Simulation summary

Al2PN [P-4m2] by GGA-PBEsol => volume of the unit cell 59.04 Å³, number of formula units Z 1, volume per atom 14.76 Å³
GeVAsO6 [P312] by r²SCAN => unit cell volume 99.33 Å³, number of formula units Z 1, volume per atom 11.04 Å³
CoGa [P2_1] by r²SCAN => cell volume (Z = 4) 98.72 Å³
KCrCl3 [C2/c] by r²SCAN+U+rVV10 => volume of the unit cell 501.2 Å³, number of formula units Z 4
Se [C2/m] by optB88-vdW => unit cell volume (6 atoms) 146.8 Å³
TiSb2 [P4/nmm] by PET-OMAD-S (machine-learned potential) => cell volume V 130.9 Å³, number of formula units Z 2
Nb2VRu3Si3 [Amm2] by GGA-PBEsol => volume of the unit cell 253.6 Å³, number of formula units Z 2, volume per atom 14.09 Å³
MgAu2SnS4 [I-4] by PET-OMAD-S (machine-learned potential) => unit cell volume (Z = 2) 367.8 Å³, volume per atom 22.99 Å³